{"formula": "Hg2CdBr6", "sg": "C222, No. 21", "xc": "rev-vdW-DF2", "magnetic moment [μB per atom]": 0.0}
{"formula": "ThIrP", "sg": "P6_3/mmc, No. 194", "xc": "r2SCAN meta-GGA", "mean atomic volume [Å³ per atom]": 20}
{"formula": "CuNbN2", "sg": "C2/m, No. 12", "xc": "r2SCAN+rVV10", "magnetic moment [μB per atom]": 0.0}
{"formula": "LaHgCd", "sg": "P-6m2, No. 187", "xc": "r2SCAN meta-GGA", "maximum local magnetic moment [μ_B]": 0.12, "magnetic polarization J [T]": 0.03, "unsigned degree of spin polarisation at EF [%]": 23, "ferromagnetic stabilization energy relative to the lowest competing magnetic order [meV per magnetic atom]": 5}
{"formula": "PbBr2", "sg": "Fm-3m, No. 225", "xc": "DFT (PBEsol)", "VRH Poisson's ratio": 0.373, "longitudinal wave speed cL in a polycrystal [km s⁻¹]": 2.843, "polycrystalline transverse sound velocity [km s⁻¹]": 1.279, "θD from the mean sound velocity [K]": 135.2}
{"formula": "Sc2Ta2GaAs", "sg": "F222, No. 22", "case": "(010) in-plane biaxial strain of -0.8%", "xc": "PET-MAD-S 1.6 (machine-learned potential)", "ΔE vs. the undeformed cell [meV atom⁻¹]": 1.601, "average in-plane stress (tensile positive) [GPa]": -1.812}
{"formula": "GaSn8Ge", "sg": "P1, No. 1", "xc": "r2SCAN meta-GGA", "mean atomic volume [Å³ per atom]": 33}
{"formula": "YbYSn4", "sg": "Amm2, No. 38", "xc": "r2SCAN meta-GGA", "crystallographic density Dx [g cm⁻³]": 7.77, "energy above the convex hull of competing phases [meV atom⁻¹]": 17, "cohesive energy [eV/atom]": 3.77, "total density of states (TDOS) at EF [per eV per atom]": 0.73}
{"formula": "AgTe2", "sg": "Pa-3", "xc": "r2SCAN meta-GGA", "mean atomic volume [Å³ per atom]": 29}
{"formula": "Y2Cu2SnSi", "sg": "P3m1, No. 156", "xc": "r2SCAN meta-GGA", "formation energy [eV/atom]": -0.7}
{"formula": "YPtSi3", "sg": "I4mm, No. 107", "xc": "r2SCAN with the coupling to phonons", "γ (r2SCAN) [mJ/(mol K²)]": 6.10}
{"formula": "SrPd2Cd2", "sg": "I4/mmm, No. 139", "xc": "r2SCAN meta-GGA", "mean atomic volume [Å³ per atom]": 23}